Simulation summary

formula	space group	system	experiment	method	remark	result
Ca3Rh8B6	Fmmm, no. 69	-	-	DFT-r2SCAN	metallic, and in good metals electrons carry most of the heat	electronic contribution to the thermal conductivity at room temperature (Wiedemann–Franz law) 29 W m⁻¹ K⁻¹; bulk modulus divided by modulus of rigidity 1.91; compressional wave velocity 6.49 km/s; S-wave velocity V_S 3.60 km/s; mean sound velocity v_m 4.01 km/s; Debye temperature 503 K; minimal lattice thermal conductivity (k_min) 1.4 W m⁻¹ K⁻¹
cubic yttrium(III) oxide	Ia-3, no. 206	aluminum–fluorine defect pair (Al(Y)–F(O))	-	DFT-HSE06	shallow levels aren't counted	q_max (most positive stable charge) 2 e; most negative thermodynamically stable charge state -1 e
Zr6CoBi2	P-62m, no. 189	-	-	DFT-r2SCAN	-	average QTAIM charge of Zr 0.94 e; average QTAIM charge of Co -2.25 e; average QTAIM charge of Bi -1.68 e
Rb2NaCrBr6	Fm-3m	-	-	r²SCAN+U+rVV10	-	V_zz at the Br nucleus 26.2 ×10²¹ V/m²; quadrupole asymmetry parameter for bromine 0.00; magnitude of the Br quadrupole coupling constant 195 MHz; highest nuclear quadrupole resonance frequency of bromine 97.7 MHz
Cd2Mg4SOTe4	C2	-	-	DFT (LDA)	doubtful	hole effective mass (harmonic mean over directions) 0.312 mₑ
Zr4Sn2CN	P-3m1, no. 164	-	-	DFT-r2SCAN	-	2p-projected electron count per C site in the occupied bands 3.2; E_F-referenced center of mass of the occupied C 2p partial DOS -3.49 eV; 2p-projected electron count per N site in the occupied bands 4.0; E_F-referenced center of mass of the occupied N 2p partial DOS -5.49 eV
Ca5(BO3)3F	Cm	-	-	DFT-r2SCAN	-	energy above the convex hull 4 meV atom⁻¹; cohesive energy per atom 6.31 eV atom⁻¹; density 2.91 g cm⁻³
alpha-PbO2-type stannic oxide	Pbcn, no. 60	-	SnO2 (rutile, P42/mnm): Debye temperature 563 K	DFT-r2SCAN	-	largest phonon frequency in the Brillouin zone 746 cm-1; ⟨ω_ph⟩ 387 cm-1; first-moment Debye temperature 742 K; largest phonon DOS gap 12 cm-1; zero-point energy (ZPE) 71.9 meV atom⁻¹; specific heat c_v at 298 K 0.366 kJ/(kg K)
BaCdSn2F8	P2/m, no. 10	-	-	r²SCAN+rVV10	-	energy above the convex hull 74 meV atom⁻¹; cohesive energy per atom 4.33 eV atom⁻¹; density 5.40 g cm⁻³; SOC-corrected formation energy -2.857 eV atom⁻¹
CoNi	Pmma, no. 51	-	-	DFT-r2SCAN	-	average interband dielectric loss factor ε″ over the 800–2500 nm band 35
C12H24Ca2N6NiO24	P-1, no. 2	-	-	r²SCAN+U+rVV10	-	magnitude of the Ni quadrupole coupling constant 13.7 MHz; highest nuclear quadrupole resonance frequency of nickel 6.93 MHz
Pnma Ba3GeO(010) on Imm2 SrSi6N8(010)	-	-	-	r²SCAN+rVV10	-	work of separation (WoS) 1.11 J/m^2; shortest interatomic distance across the interface 1.65 Å; dipole-induced potential shift at the interface -2.53 eV
Ga2GeSe	I-42d, no. 122	-	-	DFT-r2SCAN	-	density 5.08 g cm⁻³; ΔE vs. competing phases -8 meV atom⁻¹; cohesive energy per atom 3.37 eV atom⁻¹
Mn2Fe3Ni2	I4mm	-2% biaxial strain in the (110) plane	-	DFT-PBEsol	doubtful: the cells may be in different spin or electronic states, so their differences needn't come from the stated change	net spin moment 0.39 μ_B/atom
MgZnS2	Pmc2_1, no. 26	-	-	DFT-r2SCAN	-	root-mean-square displacement of sulfur atoms along a at 298 K 0.099 Å; b-axis RMS displacement of S at 298 K 0.097 Å; root-mean-square displacement of sulfur along the c axis at 298 K 0.099 Å
Cr4Ga	I4/m, no. 87	same cell size and shape as Fe4Ga	-	DFT-PBEsol	-	mean distance to the closest neighbouring atom 2.450 Å; Cr-site bond length averaged over the 12 nearest neighbours 2.548 Å
Fe6Al3V2Si	Cmmm, no. 65	-	-	DFT-PBEsol	-	shear sound speed (polycrystalline) 4.539 km/s; Debye temperature from elastic wave velocities 672.9 K
YIrP	I4_1md, no. 109	-	-	DFT-r2SCAN	-	position of the reflectivity dip 570 nm; reflectivity at the dip 45 %
HfFeCo4	F-43m, no. 216	-	-	DFT-r2SCAN	-	stiffness matrix element C11 250 GPa; stiffness matrix element C12 160 GPa; stiffness matrix element C44 110 GPa
calcium tungsten oxide	I4_1/a, no. 88	antisite calcium on the tungsten sublattice	-	DFT-HSE06	-	(2+/4+) thermodynamic transition level above the valence band edge 1.14 eV; (2+/4+) thermodynamic transition level below the conduction band edge 4.54 eV; (+/2+) thermodynamic transition level above the valence band edge 1.19 eV; (+/2+) thermodynamic transition level below the conduction band edge 4.49 eV; (0/+) thermodynamic transition level above the valence band edge 1.71 eV; (0/+) thermodynamic transition level below the conduction band edge 3.98 eV
Rb2EuP2O7	C2/c	-	-	DFT-r2SCAN	-	minimum phosphorus–oxygen bond distance d_min 1.51 Å; minimum europium–oxygen bond distance d_min 2.48 Å; minimum rubidium–oxygen bond distance d_min 2.86 Å
InCu	P63/mmc	-	-	SOGGA	-	volume 18.1 A^3/atom
MgCdZn2Te4	Pm, no. 6	neutral antisite zinc on the cadmium sublattice, 32 atoms per supercell, pure elements as reference	-	r²SCAN+D4	-	ΔE_f -0.05 eV
SnAl2O4	Ama2	neutral Cu interstitial, 42-atom cell	-	DFT-r2SCAN	-	computed widest DOS gap near the Fermi level E_F 1.961 eV; computed electronic gap between occupied and empty levels 0.453 eV
Co24Al5	I-43m, no. 217	-	-	DFT-r2SCAN	-	E_f -0.10 eV atom⁻¹
bcc W(111) on a trigonal ZrSe2(0001) substrate	-	-	-	r²SCAN+rVV10 with HSE06 band edges	this method failed a lab check: a barrier's change between two metals on one substrate	n-type barrier height 0.15 eV; p-type barrier height 0.69 eV
AuAg4In3	P-6m2	-	-	DFT-HSE06	-	computed electronic band gap 0.00 eV
ScIn2S4	Imma, no. 74	-	-	DFT-r2SCAN	-	stiffness matrix element C44 14.9 GPa; stiffness matrix element C55 27.8 GPa; stiffness matrix element C66 13.0 GPa
CsTlMoCl6	P312, no. 149	-	-	r²SCAN+U+rVV10	-	minimum molybdenum–chlorine bond distance d_min 2.40 Å; minimum thallium–chlorine bond distance d_min 3.13 Å; minimum cesium–chlorine bond distance d_min 3.40 Å
CoH2Br2	C2/m, no. 12	-	-	r²SCAN+U+rVV10	-	magnetization 0.34 T
Sr2AuO3	Immm, no. 71	-	-	DFT-r2SCAN	-	V_zz at the Sr nucleus -5.77 ×10²¹ V/m²; quadrupole asymmetry parameter for strontium 0.03; magnitude of the Sr quadrupole coupling constant 42.5 MHz; highest nuclear quadrupole resonance frequency of strontium 7.09 MHz
Fr2MnI6	Fm-3m, no. 225	-	-	DFT-HSE06	-	max abs(m) in Mn atomic spheres 4.12 μB; max abs(m) in I atomic spheres 0.14 μB